* Cu2Sc2O5(110) slab [Pna21, No. 33], CuO termination above half a layer of Sc2O2 and ScO3: r2SCAN computed gap at face 0.75 eV